When K2Be5As4 [Cmcm] is calculated with DFT-r2SCAN, the formation energy is -0.37 eV per atom. We ran DFT-r2SCAN on AgRhF4 [Cmmm] and found that its formation energy is -1.56 eV per atom. When Hf6Os7Al16 [Fm-3m] is calculated with DFT-r2SCAN, the formation energy is -0.60 eV per atom. When MgTl2HfTe4 [P42/mcm] is calculated with DFT-r2SCAN, the formation energy is -0.61 eV per atom. When LiNd(SO4)2 [P-1] is calculated with DFT-r2SCAN, the formation energy is -2.22 eV per atom. When Sr6Ag3Au [P21/m] is calculated with DFT-r2SCAN, the formation energy is -0.30 eV per atom. We ran r2SCAN+rVV10 on Y3Ag4ScS8 [R-3m] and found that its formation energy is -1.50 eV per atom. When Tl2HfCl4Br2 [C2/m] is calculated with PET-OMat-S (machine-learned potential), the formation energy is -1.62 eV per atom. We ran AM05 on Y2Hf4C3N3 [P2/m] (m/n superlattice, m = 1, n = 1) (remark: doubtful: it includes the strain energy of another functional's geometry) and found that its formation energy is -1.46 eV per atom. When HoYN2 [R-3m] is calculated with DFT-r2SCAN, the formation energy is -2.00 eV per atom. When Na3FeSiO4(BO3) [P21/m] is calculated with r2SCAN+U, the formation energy is -2.27 eV per atom. We ran r2SCAN+rVV10 on GaSi2Te6 [C2/c] and found that its formation energy is -0.07 eV per atom. We ran WC on SrLuCuS3 [Cmcm] (remark: doubtful: it includes the strain energy of another functional's geometry) and found that its formation energy is -1.82 eV per atom. We ran r2SCAN+rVV10 on SrIr2Ge2 [I4/mmm] and found that its formation energy is -0.72 eV per atom. We ran r2SCAN+rVV10 on C16H12F16I2N2 [P-1] and found that its formation energy is -0.76 eV per atom. We ran DFT (LDA) on barium aluminum tantalate [Fm-3m] (remark: doubtful: it includes the strain energy of another functional's geometry) and found that its formation energy is -3.47 eV per atom.